Computed values

DFT (PBEsol) run on chalcopyrite AgGaSe2 (I-42d) finished: cell volume (16 atoms) = 388.8 Å³